DFT results

monoclinic Mn₄FeC₂ (space group C2) by r²SCAN -> energy above hull 104 meV/atom, cohesive energy 4.65 eV/atom, states at Fermi level 0.50 per eV per atom, unenhanced Sommerfeld coefficient 8.26 mJ/(mol K²), density 6.97 g/cm³
monoclinic SrCuMnS₃ (space group P2₁/m) by r²SCAN -> energy above hull 59 meV/atom, cohesive energy 4.20 eV/atom, states at Fermi level 0.40 per eV per atom, unenhanced Sommerfeld coefficient 5.64 mJ/(mol K²), density 4.35 g/cm³
CaAuIn4 (space group Cmcm) by r²SCAN -> energy above hull 19 meV/atom, cohesive energy 2.95 eV/atom, states at Fermi level 0.26 per eV per atom, unenhanced Sommerfeld coefficient 3.66 mJ/(mol K²), density 7.85 g/cm³, formation energy with spin-orbit coupling -0.444 eV/atom
tetragonal Ba₂NiSbN (space group P4/mmm) by r²SCAN+rVV10 -> energy above hull 89 meV/atom, cohesive energy 4.19 eV/atom, states at Fermi level 0.32 per eV per atom, unenhanced Sommerfeld coefficient 3.80 mJ/(mol K²), density 6.09 g/cm³, formation energy with spin-orbit coupling -0.806 eV/atom